La4Rh2Au5 (P2/m, no. 10) by r2SCAN → principal component of the electric field gradient at the rhodium site -12.8 ×10²¹ V/m², Rh-site field-gradient asymmetry parameter 0.99
Hf4Ta2Al3C3 (C2/c, no. 15) by r2SCAN → principal component of the electric field gradient at the tantalum site 8.75 ×10²¹ V/m², Ta-site field-gradient asymmetry parameter 0.31, size of the Ta NMR quadrupolar coupling CQ 671 MHz, position of the highest-frequency peak in the tantalum NQR spectrum 142 MHz
Fe14AlSn (Cmmm, no. 65) by HSE06 → magnetic moment per atom 2.37 μ_B/atom
CuAlSe2 (P42/m, no. 84) by DD-PBE0+SOC → calculated smallest direct gap 4.443 eV [measured: CuAlSe2 (I-42d): band gap = 2.7 eV]
LaNiAl (P-62m, no. 189), under biaxial strain of +0.8% in the (0001) plane by PBEsol → calculated VBM–CBM gap 0.00 eV [measured: unstrained LaNiAl (phase not stated): band gap = 0 eV (a metal, no gap)]
YHf2Al4 (I4/mmm, no. 139) by vdW-DF-C09 → calculated VBM–CBM gap 0.00 eV
Mn13Fe2 (P-1) by r2SCAN → d ln M/d ln V 0.65, incompressibility K 84.1 GPa
RhPdP (F-43m, no. 216) by PBEsol → calculated density 9.32 g/cm^3, formation energy ΔEcp relative to the most competing phases 81 meV/atom, Fermi-level density of states 0.53 per eV per atom